Computed values

CeNi₄PdH₇ (#216) / r2SCAN / colour CIELAB (L*): 75 / colour CIELAB (a*): 3 / colour CIELAB (b*): 14 / colour CIELAB (C*): 14
La₂Pt₇Al₁₂ (#174) / r2SCAN / colour CIELAB (L*): 75 / colour CIELAB (a*): 1 / colour CIELAB (b*): 3 / colour CIELAB (C*): 3
BiSc₄Te₃ (#139) / r2SCAN+rVV10 / colour CIELAB (L*): 60 / colour CIELAB (a*): 1 / colour CIELAB (b*): -7 / colour CIELAB (C*): 7
CaGa4 (I4/mmm) / r2SCAN / colour CIELAB (L*): 82 / colour CIELAB (a*): 0.00 / colour CIELAB (b*): -2 / colour CIELAB (C*): 2
Hf₂MoPd (#123) / r2SCAN / colour CIELAB (L*): 77 / colour CIELAB (a*): -1 / colour CIELAB (b*): 3 / colour CIELAB (C*): 4
YZr₂ (#63) / r2SCAN / colour CIELAB (L*): 82 / colour CIELAB (a*): -1 / colour CIELAB (b*): 2 / colour CIELAB (C*): 3
Au₇GaGe₂ (#65) / r2SCAN / colour CIELAB (L*): 83 / colour CIELAB (a*): -1 / colour CIELAB (b*): 4 / colour CIELAB (C*): 4
TaRu₂P (#62) / r2SCAN / colour CIELAB (L*): 80 / colour CIELAB (a*): 0.00 / colour CIELAB (b*): -2 / colour CIELAB (C*): 2